Calculated properties

According to r²SCAN+rVV10, SrGa2Cl8 [P2/c] has a magnitude of e²qQ/h at the Ga site of 7.04 MHz and a frequency of the uppermost Ga NQR line of 3.64 MHz. At the the static χ⁽²⁾, static, by perturbation theory level, InPSe2S2 [C2/m, monoclinic] shows a largest zero-frequency second-harmonic coefficient d for co-polarized fields of 0.00 pm/V and a static powder d_eff of 0.00 pm/V. According to MS-B86bl, ordered Ag5Si0.5Ge0.5 [Imm2, orthorhombic] has a DOS near EF (about ±0.4 eV) of 0.323 states/eV per atom. According to DFT (r2SCAN), ordered Hf0.75Zr0.25Pt [Pm, monoclinic] has an electronic DOS at the Fermi energy of 0.60 per eV per atom.